First-principles data

r2SCAN+rVV10 predicts that Sr5LaTe6 (C2/m, No. 12) has an energy above hull (E_hull) of 28 meV atom⁻¹, a cohesion energy of 4.39 eV per atom, an electronic DOS g(EF) of 0.25 per eV per atom, a γ_bare of 7.2 mJ/(mol K²), a density ρ of 5.14 g/cm³ and a formation energy with SOC of -1.971 eV per atom.
r²SCAN predicts that NiIrTe6 (R-3, No. 148) has an energy above hull (E_hull) of 122 meV atom⁻¹, a cohesion energy of 3.29 eV per atom, an electronic DOS g(EF) of 0.56 per eV per atom, a γ_bare of 10.56 mJ/(mol K²), a density ρ of 8.56 g/cm³ and a formation energy with SOC of -0.112 eV per atom.
r²SCAN predicts that Mg14AgGa (Amm2) has an energy above hull (E_hull) of 50 meV atom⁻¹, a cohesion energy of 1.87 eV per atom, an electronic DOS g(EF) of 0.36 per eV per atom, a γ_bare of 13.8 mJ/(mol K²) and a density ρ of 2.50 g/cm³.
r²SCAN predicts that Ti3Cu3Ga2 (Pmmm, No. 47) has an energy above hull (E_hull) of 80 meV atom⁻¹, a cohesion energy of 4.18 eV per atom, an electronic DOS g(EF) of 0.50 per eV per atom, a γ_bare of 9.36 mJ/(mol K²) and a density ρ of 6.90 g/cm³.
r²SCAN gives Ag5AuZn6 (Immm, No. 71) an energy above hull (E_hull) of 14 meV atom⁻¹, a cohesion energy of 2.29 eV per atom, an electronic DOS g(EF) of 0.22 per eV per atom, a γ_bare of 6.2 mJ/(mol K²), a density ρ of 10.07 g/cm³ and a formation energy with SOC of -0.076 eV per atom.
r²SCAN gives Nb2W3Mo (Imma, No. 74) an energy above hull (E_hull) of 39 meV atom⁻¹, a cohesion energy of 7.11 eV per atom, an electronic DOS g(EF) of 0.44 per eV per atom, a γ_bare of 6.24 mJ/(mol K²), a density ρ of 14.01 g/cm³ and a formation energy with SOC of -0.035 eV per atom.
r²SCAN gives TiCr2Co9 (R3m) an energy above hull (E_hull) of 123 meV atom⁻¹, a cohesion energy of 4.46 eV per atom, an electronic DOS g(EF) of 0.78 per eV per atom, a γ_bare of 22.2 mJ/(mol K²) and a density ρ of 8.44 g/cm³.
r²SCAN gives NiCuGe (P4/nmm, No. 129) an energy above hull (E_hull) of 92 meV atom⁻¹, a cohesion energy of 4.23 eV per atom, an electronic DOS g(EF) of 0.58 per eV per atom, a γ_bare of 4.08 mJ/(mol K²) and a density ρ of 8.34 g/cm³.
r²SCAN predicts that Zr2MnNi3 (P6_3/mmc, No. 194) has an energy above hull (E_hull) of 47 meV atom⁻¹, a cohesion energy of 5.12 eV per atom, an electronic DOS g(EF) of 0.89 per eV per atom, a γ_bare of 12.60 mJ/(mol K²) and a density ρ of 7.94 g/cm³.
r²SCAN gives Ca6GaGe2 (Immm, No. 71) an energy above hull (E_hull) of 96 meV atom⁻¹, a cohesion energy of 3.09 eV per atom, an electronic DOS g(EF) of 0.50 per eV per atom, a γ_bare of 10.62 mJ/(mol K²) and a density ρ of 2.87 g/cm³.
r²SCAN predicts that HfAu6Al (C2/m, No. 12) has an energy above hull (E_hull) of 57 meV atom⁻¹, a cohesion energy of 4.15 eV per atom, an electronic DOS g(EF) of 0.22 per eV per atom, a γ_bare of 4.08 mJ/(mol K²), a density ρ of 16.58 g/cm³ and a formation energy with SOC of -0.356 eV per atom.
r²SCAN predicts that Bi2Cu4S5 (R-3m, No. 166) has an energy above hull (E_hull) of 118 meV atom⁻¹, a cohesion energy of 3.38 eV per atom, an electronic DOS g(EF) of 0.37 per eV per atom, a γ_bare of 9.7 mJ/(mol K²), a density ρ of 6.53 g/cm³ and a formation energy with SOC of -0.195 eV per atom.
r²SCAN gives AgMo6Se4S4 (P1, No. 1) an energy above hull (E_hull) of 45 meV atom⁻¹, a cohesion energy of 4.55 eV per atom, an electronic DOS g(EF) of 0.55 per eV per atom, a γ_bare of 19.4 mJ/(mol K²) and a density ρ of 6.29 g/cm³.
r²SCAN gives La2Zn3Al (Imm2, No. 44) an energy above hull (E_hull) of 57 meV atom⁻¹, a cohesion energy of 3.03 eV per atom, an electronic DOS g(EF) of 0.82 per eV per atom, a γ_bare of 11.58 mJ/(mol K²) and a density ρ of 5.73 g/cm³.
r²SCAN predicts that BaNi2Ge2 (Pnma) has an energy above hull (E_hull) of 0.0 meV atom⁻¹, a cohesion energy of 4.35 eV per atom, an electronic DOS g(EF) of 0.34 per eV per atom, a γ_bare of 3.95 mJ/(mol K²) and a density ρ of 6.48 g/cm³.
r²SCAN predicts that Au8SnSb6 (P-1, No. 2) has an energy above hull (E_hull) of 78 meV atom⁻¹, a cohesion energy of 3.04 eV per atom, an electronic DOS g(EF) of 0.31 per eV per atom, a γ_bare of 10.9 mJ/(mol K²), a density ρ of 11.03 g/cm³ and a formation energy with SOC of 0.028 eV per atom.
r²SCAN gives Li4PdGaO6 (C2) an energy above hull (E_hull) of 48 meV atom⁻¹, a cohesion energy of 4.19 eV per atom, an electronic DOS g(EF) of 0.37 per eV per atom, a γ_bare of 10.3 mJ/(mol K²) and a density ρ of 4.72 g/cm³.
r²SCAN predicts that Rb2K4Au2O (I4/mmm, No. 139) has an energy above hull (E_hull) of 53 meV atom⁻¹, a cohesion energy of 2.11 eV per atom, an electronic DOS g(EF) of 0.45 per eV per atom, a γ_bare of 9.54 mJ/(mol K²), a density ρ of 3.73 g/cm³ and a formation energy with SOC of -0.474 eV per atom.
r²SCAN gives MoMnRh6 (P4/mmm) an energy above hull (E_hull) of 0.0 meV atom⁻¹, a cohesion energy of 5.45 eV per atom, an electronic DOS g(EF) of 0.66 per eV per atom, a γ_bare of 12.56 mJ/(mol K²) and a density ρ of 11.48 g/cm³.
r²SCAN gives Ag3Mg4Mo6O24 (P-1, No. 2) an energy above hull (E_hull) of 1 meV atom⁻¹, a cohesion energy of 5.27 eV per atom, an electronic DOS g(EF) of 0.23 per eV per atom, a γ_bare of 20.0 mJ/(mol K²) and a density ρ of 4.29 g/cm³.
r²SCAN gives Y6Mg5Bi (Immm, No. 71) an energy above hull (E_hull) of 36 meV atom⁻¹, a cohesion energy of 3.21 eV per atom, an electronic DOS g(EF) of 0.69 per eV per atom, a γ_bare of 19.6 mJ/(mol K²), a density ρ of 4.35 g/cm³ and a formation energy with SOC of -0.238 eV per atom.
r²SCAN predicts that Ti2Co2PdAl5 (P4/mbm, No. 127) has an energy above hull (E_hull) of 106 meV atom⁻¹, a cohesion energy of 4.59 eV per atom, an electronic DOS g(EF) of 0.32 per eV per atom, a γ_bare of 7.6 mJ/(mol K²) and a density ρ of 5.31 g/cm³.
r²SCAN predicts that La2TiIr4Ge3 (P-4m2) has an energy above hull (E_hull) of 8 meV atom⁻¹, a cohesion energy of 6.18 eV per atom, an electronic DOS g(EF) of 0.50 per eV per atom, a γ_bare of 11.7 mJ/(mol K²), a density ρ of 11.59 g/cm³ and a formation energy with SOC of -0.901 eV per atom.
r²SCAN predicts that SrLaMg2Co (P4/mmm, No. 123) has an energy above hull (E_hull) of 98 meV atom⁻¹, a cohesion energy of 2.77 eV per atom, an electronic DOS g(EF) of 0.52 per eV per atom, a γ_bare of 6.10 mJ/(mol K²) and a density ρ of 3.92 g/cm³.
r²SCAN predicts that Y7In (Fm-3m) has an energy above hull (E_hull) of 112 meV atom⁻¹, a cohesion energy of 3.98 eV per atom, an electronic DOS g(EF) of 0.62 per eV per atom, a γ_bare of 11.60 mJ/(mol K²) and a density ρ of 4.86 g/cm³.
r²SCAN predicts that Au3GeSb (C2/m, No. 12) has an energy above hull (E_hull) of 87 meV atom⁻¹, a cohesion energy of 3.28 eV per atom, an electronic DOS g(EF) of 0.30 per eV per atom, a γ_bare of 3.55 mJ/(mol K²), a density ρ of 12.06 g/cm³ and a formation energy with SOC of 0.058 eV per atom.
r²SCAN gives Ru2RhGa3 (P4/mmm, No. 123) an energy above hull (E_hull) of 9 meV atom⁻¹, a cohesion energy of 4.91 eV per atom, an electronic DOS g(EF) of 0.60 per eV per atom, a γ_bare of 8.46 mJ/(mol K²) and a density ρ of 10.56 g/cm³.
r²SCAN gives TiWCr2 (Fm-3m) an energy above hull (E_hull) of 125 meV atom⁻¹, a cohesion energy of 4.81 eV per atom, an electronic DOS g(EF) of 0.87 per eV per atom, a γ_bare of 8.16 mJ/(mol K²), a density ρ of 10.03 g/cm³ and a formation energy with SOC of 0.105 eV per atom.
r²SCAN gives Y2VB6 (P6/mmm, No. 191) an energy above hull (E_hull) of 105 meV atom⁻¹, a cohesion energy of 6.18 eV per atom, an electronic DOS g(EF) of 0.19 per eV per atom, a γ_bare of 4.14 mJ/(mol K²) and a density ρ of 5.07 g/cm³.
r²SCAN gives Ti2TaMn2 (Cmcm, No. 63) an energy above hull (E_hull) of 22 meV atom⁻¹, a cohesion energy of 4.84 eV per atom, an electronic DOS g(EF) of 0.54 per eV per atom, a γ_bare of 6.35 mJ/(mol K²), a density ρ of 9.02 g/cm³ and a formation energy with SOC of -0.088 eV per atom.
r²SCAN predicts that Sc2Ru2C3 (C2/m, No. 12) has an energy above hull (E_hull) of 57 meV atom⁻¹, a cohesion energy of 6.60 eV per atom, an electronic DOS g(EF) of 0.46 per eV per atom, a γ_bare of 7.56 mJ/(mol K²) and a density ρ of 6.20 g/cm³.
r²SCAN gives TaNi4Ir (F-43m, No. 216) an energy above hull (E_hull) of 13 meV atom⁻¹, a cohesion energy of 5.93 eV per atom, an electronic DOS g(EF) of 0.62 per eV per atom, a γ_bare of 8.76 mJ/(mol K²), a density ρ of 14.07 g/cm³ and a formation energy with SOC of -0.323 eV per atom.